DFT results

Calculations on Hf and Te on each other's sites in 1T-HfTe2 (P-3m1) (charge: 0) with r²SCAN+rVV10 (remark: ends as another defect, in which an exchanged atom lies far from the site that it was given) yield a ΔE for site exchange of a nearby atom pair of 6.94 eV.
With r2SCAN, we obtain for the Mn_Sc–Sc_Mn double antisite in LiMnSc4S8 (Cm) (charge: 0) a ΔE for site exchange of a nearby atom pair of -0.67 eV.